At the r²SCAN level, trigonal CuS2Sc (P3m1) shows a conventional cell volume (Z = 1) of 72.44 Å³.
At the HSE level, tetragonal HgLi2O4Pb (I-42m) shows a unit cell volume of 215.3 Å³ and a number of atoms in the cell of 16.
At the B3LYP level, orthorhombic Na2O7W2 (Cmce) shows a cell volume (Z = 8) of 1318 Å³ and a volume per atom of 14.98 Å³.
At the r²SCAN level, CaCu2 (Imma) shows a unit cell volume of 218.3 Å³ and a number of atoms in the cell of 12.
According to r²SCAN, Zr4NiP (P4/mcc) has a volume of the conventional unit cell of 222.6 Å³ and a number of formula units Z of 2.
At the PET-MAD-S 1.6 (machine-learned potential) level, ZrPtGe2 (Pmn21) shows a unit cell volume (8 atoms) of 144.0 Å³.
According to HSEsol, tetragonal FPb26RbSe26 (I4mm) has a volume of the unit cell of 3066 Å³ and a number of formula units Z of 2.
At the r²SCAN+D3(BJ) level, monoclinic NbS5Te3V2W (Pm) shows a conventional cell volume of 257.8 Å³ and a number of atoms in the cell of 12.
According to LDA, tetragonal Cu2TiZr (P4mm) has a cell volume V (4 atoms) of 59.34 Å³ and a volume per atom of 14.84 Å³.
At the GGA-PBEsol level, Ta5Pt (Cmmm) shows a cell volume V (12 atoms) of 204.8 Å³ and a volume per atom of 17.06 Å³.
At the rev-vdW-DF2 level, B2 OsSi shows a unit cell volume of 25.82 Å³ and a number of formula units Z of 1.
According to HSE, triclinic MgMn4Nb4O24Ta4 (P1) has a unit-cell volume (37 atoms) of 439.2 Å³ and a volume per atom of 11.87 Å³.
According to PBE+D3(BJ), rhombohedral GaSSbTe2 (R3m) has a cell volume (hexagonal axes) of 383.2 Å³, a number of atoms in the cell of 15 and a volume per atom of 25.55 Å³.
At the r²SCAN level, ErFe4Ge2 (Pnnm) shows a volume of the unit cell (14 atoms) of 207.6 Å³.
At the PET-OMat-S+D3(BJ) (machine-learned potential) level, Al3NO3 (R-3m) shows a unit cell volume (hexagonal axes, 42 atoms) of 384.8 Å³ and a volume per atom of 9.163 Å³.
At the vdW-DF-cx level, cubic CaCl3Cs shows a unit cell volume of 154.7 Å³ and a number of formula units Z of 1.
At the PET-OMat-S (machine-learned potential) level, bcc Ta shows a cell volume V (2 atoms) of 36.50 Å³.
According to r²SCAN+rVV10, AgSbTe2 (Fd-3m) has a cell volume V (Z = 16) of 1777 Å³.
According to r²SCAN, double perovskite Ca2O6WZn has a cell volume V of 232.8 Å³ and a number of atoms in the cell of 20.
At the PBE+D3(BJ) level, trigonal MoS2Se2W (P3m1) shows a unit cell volume of 110.9 Å³, a number of atoms in the cell of 6 and a volume per atom of 18.49 Å³.
At the r²SCAN level, cubic Pd3Se4Y (Pm-3n) shows a cell volume V of 341.8 Å³, a number of atoms in the cell of 16 and a volume per atom of 21.36 Å³.
According to r²SCAN, orthorhombic Gd5O12Y3 (I212121) has a unit cell volume (Z = 4) of 1235 Å³.
At the r²SCAN level, hexagonal AgCdLa (P-6m2) shows a volume of the unit cell (3 atoms) of 76.56 Å³.
According to r²SCAN, triclinic O3PRb (P1) has a unit-cell volume of 341.2 Å³ and a number of atoms in the cell of 20.